Calculations on B1 AgBr with GFN1-xTB (tight binding) yield a unit-cell volume of 201.1 Å³ and a number of formula units Z of 4.
With DFT (PBEsol), we obtain for BaLaF$_5$ (P4/mmm) a unit-cell volume (Z = 1) of 106.0 Å³.
With DFT (PBEsol), we obtain for wurtzite MgS (P6$_3$mc) a unit-cell volume of 90.08 Å³ and a number of formula units Z of 2.
Calculations on TiNb$_2$O$_3$ (P4/mmm) with DFT (r2SCAN) yield a unit-cell volume of 72.30 Å³, a number of formula units Z of 1 and a volume per atom of 12.05 Å³.
With r2SCAN+rVV10, we obtain for LaNi2As2 (Fmmm) a unit-cell volume of 340.9 Å³ and a number of formula units Z of 4.
With DFT (r2SCAN), we obtain for Na$_2$IrSi$_3$ (P6$_3$/mmc) a unit-cell volume (12 atoms) of 189.4 Å³.
Calculations on Fe$_2$CrCSn (P4/mmm) with rVV10 (remark: doubtful) yield a unit-cell volume (5 atoms) of 60.45 Å³ and a volume per atom of 12.09 Å³.
With DFT (r2SCAN), we obtain for LiLaGdSbTe2 (Cmcm) a unit-cell volume (24 atoms) of 718.6 Å³ and a volume per atom of 29.94 Å³.
Calculations on BaLaSi$_2$Ge$_2$ (P-3m1) with DFT (r2SCAN) yield a unit-cell volume (Z = 1) of 148.5 Å³.
Calculations on Cs$_2$BaSnBr$_5$Cl (Amm2) with DFT (PBEsol) yield a unit-cell volume (20 atoms) of 854.0 Å³.
Calculations on Sr₂RhHfO₆ (No. 12) with DFT (r2SCAN) yield a unit-cell volume of 256.4 Å³ and a number of atoms in the cell of 20.
With PBE+D3(BJ), we obtain for W$_2$Nb$_2$Se$_7$Te (Pm) a unit-cell volume of 251.4 Å³ and a number of formula units Z of 1.
With DFT (r2SCAN), we obtain for ordered In$_{0.125}$Ga$_{0.375}$Al$_{0.5}$Sb$_{0.875}$As$_{0.125}$ (P1) a unit-cell volume (16 atoms) of 465.9 Å³ and a volume per atom of 29.12 Å³.
Calculations on ordered UO$_2$Br$_{0.5}$Cl$_{1.5}$ (C2/m) with r2SCAN+U yield a unit-cell volume of 1455 Å³ and a number of atoms in the cell of 40.
With DFT (PBEsol), we obtain for Ti$_5$S$_4$ (I4/m) a unit-cell volume (18 atoms) of 285.8 Å³.
Calculations on HfSnS$_4$ (P-4m2) with DFT (PBEsol) yield a unit-cell volume of 124.9 Å³ and a number of atoms in the cell of 6.
Calculations on Na$_2$HgSiS$_2$Se$_2$ (Fmm2) with hybrid DFT (HSE06) yield a unit-cell volume (Z = 4) of 844.4 Å³.
Calculations on C40 VSi$_2$ with HISS yield a unit-cell volume (9 atoms) of 109.2 Å³.
Calculations on Ag2As2S3Te3 (Cm) with MACE-MPA-0 (machine-learned potential) yield a unit-cell volume (20 atoms) of 602.7 Å³ and a volume per atom of 30.13 Å³.
Calculations on Cu with DFT (PBEsol) yield a unit-cell volume of 45.41 Å³, a number of atoms in the cell of 4 and a volume per atom of 11.35 Å³.
Calculations on Ru$_3$As$_2$ (P-4m2) with r2SCAN+rVV10 yield a unit-cell volume (Z = 1) of 77.05 Å³.
With DFT (PBE), we obtain for Na4BiSb3Se8 (R-3m) a unit-cell volume (hexagonal axes, Z = 3) of 1275 Å³.
With DFT (r2SCAN), we obtain for La$_6$Nd$_4$Ir$_{23}$ (P-3m1) a unit-cell volume of 1234 Å³ and a number of atoms in the cell of 66.
Calculations on H2TaNbO6 (R32) with DFT-LDA yield a unit-cell volume (hexagonal axes, 60 atoms) of 523.5 Å³.